Computed values

Compound	Symmetry	Functional	Result
In₅Zr₈N₁₁	R-3m, No. 166	r²SCAN	conventional cell volume (hexagonal axes) 1098 Å³; number of formula units Z 3
Sr2NbAuO6	Fm-3m	MACE-MPA-0 (machine-learned potential)	conventional cell volume (Z = 4) 564.8 Å³
TaVNbTe6	Cm	MACE-MPA-0 (machine-learned potential)	conventional cell volume 488.4 Å³; number of atoms in the cell 18
CdZn₂S₃	P3m1, No. 156	MACE-MPA-0 (machine-learned potential)	conventional cell volume 132.6 Å³; number of formula units Z 1
In₄Ga₂P₃As₃	P-4m2, No. 115	r²SCAN	conventional cell volume (12 atoms) 301.5 Å³
Lu₂CrTh₃O₁₂	P-42m, No. 111	r²SCAN	conventional cell volume 247.1 Å³; number of formula units Z 1; volume per atom 13.73 Å³
Pt₂IBr₃	P1, No. 1	PBEsol	conventional cell volume 345.2 Å³; number of formula units Z 2; volume per atom 28.77 Å³
fcc Ir	Fm-3m	r²SCAN	conventional cell volume 56.85 Å³; number of atoms in the cell 4
ZnSe	P4/nmm	r2SCAN+rVV10	conventional cell volume 89.04 Å³; number of formula units Z 2; volume per atom 22.26 Å³
Hg4MgSeTe4	R3m	PBEsol	conventional cell volume (hexagonal axes) 998.9 Å³; number of atoms in the cell 30
lead(II) zirconate	Cmcm, No. 63	r²SCAN	conventional cell volume 566.9 Å³; number of formula units Z 8
Zr₂Nb₂C₃	C2/m, No. 12	HISS	conventional cell volume (Z = 2) 189.1 Å³; volume per atom 13.51 Å³
Pb₂H₆Zn	P2₁/c, No. 14	rVV10	conventional cell volume (Z = 2) 273.4 Å³
tellurite (tellurium(IV) oxide)	-	HSE06+D3	conventional cell volume 361.7 Å³; number of atoms in the cell 24
HfNiCuIn	F-43m, No. 216	PET-OMAD-S (machine-learned potential)	conventional cell volume 244.5 Å³; number of atoms in the cell 16; volume per atom 15.28 Å³
CaAu3Ge2	Imma	r²SCAN	conventional cell volume 490.6 Å³; number of atoms in the cell 24